[LDA] AuIrS2 (space group R-3m): ΔH_f = -0.38 eV per atom